Simulation summary

CuGa2Cl8 [P21/c]; r2SCAN+rVV10; vibrational entropy at 50 K 69 J/(mol K); vibrational entropy at 100 K 164 J/(mol K); vibrational entropy at 200 K 305 J/(mol K); vibrational entropy at 298 K 402 J/(mol K); vibrational entropy at 600 K 585 J/(mol K); vibrational entropy at 1000 K 723 J/(mol K)
K2HfNbO6 [Fm-3m]; DFT-PBEsol; lowest ω_opt(Γ) (< 0 if imaginary) 152.9 cm⁻¹; isotropically averaged linear thermal expansion coefficient (TEC) at room temperature 4.782 ppm/K; Grüneisen parameter at room temperature 0.922; constant-pressure heat capacity at room temperature 213.0 J/(mol K); entropy at 298.15 K 238.0 J/(mol K)
Co2PtNi6 [C2/m]; PBEsol+DMFT; electronic specific heat coefficient 173.25 mJ/(mol K²)
Ba2BiSb [Amm2, No. 38]; r2SCAN+rVV10; formation energy relative to the convex hull 73 meV/atom; cohesive energy Ec 3.55 eV per atom; electronic DOS g(EF) 0.25 per eV per atom; unrenormalized Sommerfeld coefficient γ0 2.40 mJ/(mol K²); D_calc 6.20 g/cm3; ΔEf with SOC -1.107 eV per atom
U3Bi4 [I-43d]; r2SCAN+rVV10; cohesive energy Ec 4.33 eV per atom; electronic DOS g(EF) 0.78 per eV per atom; unrenormalized Sommerfeld coefficient γ0 12.81 mJ/(mol K²); D_calc 12.13 g/cm3; ΔEf with SOC -0.310 eV per atom [measured: density 12.57 g/cm³ (body-centred cubic), formation enthalpy -267 kJ/mol, or -0.395 eV/atom (298 K)]
Mo2ZrS3Te3 [P3m1, No. 156]; PBEsol+DMFT; electronic specific heat coefficient 10.206 mJ/(mol K²)
Gd3Ni6Ga2 [Im-3m, No. 229]; a learned potential, harmonic, on a structure that the potential relaxed and DFT didn't; upper edge divided by lower edge of the lowest-frequency gap in the phonon spectrum computed with a machine-learning force field (1 without a gap) 1; ZPE (MLIP) 27.4 meV/atom; vibrational entropy at 298 K from a machine-learning potential 394 J/(mol K)
Ag2InGaSe4 [I-4, No. 82]; r2SCAN+rVV10; heat capacity Cv at 50 K 86.4 J/(mol K); heat capacity Cv at 100 K 144.8 J/(mol K); heat capacity Cv at 200 K 181.6 J/(mol K); heat capacity Cv at 298 K 191.2 J/(mol K); heat capacity Cv at 600 K 197.6 J/(mol K); heat capacity Cv at 1000 K 198.4 J/(mol K)
Y7ScV8O32 [I-4, No. 82]; r2SCAN, harmonic; r2SCAN ratio of the top to the bottom of the first phonon gap (1 if gapless) 1.41; r2SCAN-calculated energy of zero-point motion 72.8 meV/atom; vibrational entropy S_vib at 298 K (r2SCAN) 864 J/(mol K)
defect chalcopyrite ZnGa2Se4 [I-4]; DFT-PBEsol; isotropically averaged linear thermal expansion coefficient (TEC) at room temperature 8.591 ppm/K; Grüneisen parameter at room temperature 0.659; constant-pressure heat capacity at room temperature 165.90 J/(mol K); entropy at 298.15 K 253.82 J/(mol K) [measured: ZnGa2Se4 (phase not stated): heat capacity 166.6 J/(mol K) (300 K, smoothed values)]
NiZn2Ga [P63/mmc]; DFT (r2SCAN); formation energy relative to the convex hull 37 meV/atom; cohesive energy Ec 2.84 eV per atom; electronic DOS g(EF) 0.24 per eV per atom; unrenormalized Sommerfeld coefficient γ0 2.20 mJ/(mol K²); D_calc 7.85 g/cm3
Ca4IrIn [C2/c, No. 15]; DFT (r2SCAN); formation energy relative to the convex hull 0.0 meV/atom; cohesive energy Ec 3.41 eV per atom; electronic DOS g(EF) 0.39 per eV per atom; unrenormalized Sommerfeld coefficient γ0 5.58 mJ/(mol K²); D_calc 4.39 g/cm3; ΔEf with SOC -0.420 eV per atom
Ta2PdTe6 [C2/m]; r2SCAN+rVV10; cohesive energy Ec 4.41 eV per atom; electronic DOS g(EF) 0.27 per eV per atom; unrenormalized Sommerfeld coefficient γ0 5.76 mJ/(mol K²); D_calc 8.27 g/cm3; ΔEf with SOC -0.383 eV per atom
Cu7Ag [Cmmm, No. 65]; DFT (r2SCAN); formation energy relative to the convex hull 57 meV/atom; cohesive energy Ec 3.71 eV per atom; electronic DOS g(EF) 0.30 per eV per atom; unrenormalized Sommerfeld coefficient γ0 5.76 mJ/(mol K²); D_calc 9.40 g/cm3
Ni8Al2Sb [C2/m, No. 12]; DFT (r2SCAN); formation energy relative to the convex hull 82 meV/atom; cohesive energy Ec 4.54 eV per atom; electronic DOS g(EF) 0.79 per eV per atom; unrenormalized Sommerfeld coefficient γ0 20.6 mJ/(mol K²); D_calc 8.34 g/cm3; ΔEf with SOC -0.272 eV per atom
MoMnIrSi [F-43m, No. 216]; DFT (r2SCAN); formation energy relative to the convex hull 96 meV/atom; cohesive energy Ec 5.61 eV per atom; electronic DOS g(EF) 0.27 per eV per atom; unrenormalized Sommerfeld coefficient γ0 2.56 mJ/(mol K²); D_calc 11.49 g/cm3; ΔEf with SOC -0.442 eV per atom
Mn2PdTe4 [Fd-3m, No. 227]; r2SCAN+rVV10; formation energy relative to the convex hull 78 meV/atom; cohesive energy Ec 3.45 eV per atom; electronic DOS g(EF) 0.40 per eV per atom; unrenormalized Sommerfeld coefficient γ0 6.65 mJ/(mol K²); D_calc 6.72 g/cm3; ΔEf with SOC -0.392 eV per atom
Zr2Cr4Si5 [Ibam, No. 72]; DFT (r2SCAN); formation energy relative to the convex hull 18 meV/atom; cohesive energy Ec 4.91 eV per atom; electronic DOS g(EF) 0.47 per eV per atom; unrenormalized Sommerfeld coefficient γ0 12.2 mJ/(mol K²); D_calc 5.70 g/cm3
Ba2InTeS5 [Cmc2_1, No. 36]; r2SCAN+rVV10; formation energy relative to the convex hull 62 meV/atom; cohesive energy Ec 4.11 eV per atom; electronic DOS g(EF) 0.07 per eV per atom; unrenormalized Sommerfeld coefficient γ0 1.44 mJ/(mol K²); D_calc 4.60 g/cm3; ΔEf with SOC -1.327 eV per atom
NbTe3 [Cmcm, No. 63]; r2SCAN+rVV10; formation energy relative to the convex hull 17 meV/atom; cohesive energy Ec 4.00 eV per atom; electronic DOS g(EF) 0.41 per eV per atom; unrenormalized Sommerfeld coefficient γ0 3.88 mJ/(mol K²); D_calc 7.37 g/cm3; ΔEf with SOC -0.428 eV per atom
Zr3Co2Ga3 [P-62m], +2.25% shear strain between [1-100] and [0001]; PBEsol+DMFT; electronic specific heat coefficient 12.688 mJ/(mol K²)
CrRh3As4 [Pm, No. 6]; DFT (r2SCAN); formation energy relative to the convex hull 49 meV/atom; cohesive energy Ec 4.37 eV per atom; electronic DOS g(EF) 0.40 per eV per atom; unrenormalized Sommerfeld coefficient γ0 7.60 mJ/(mol K²); D_calc 8.77 g/cm3
NiZnSi [Imma, No. 74]; PBEsol+DMFT; electronic specific heat coefficient 3.345 mJ/(mol K²)
Ba2C [P4/mmm, No. 123]; DFT (r2SCAN); formation energy relative to the convex hull 39 meV/atom; cohesive energy Ec 3.93 eV per atom; electronic DOS g(EF) 0.69 per eV per atom; unrenormalized Sommerfeld coefficient γ0 4.89 mJ/(mol K²); D_calc 3.62 g/cm3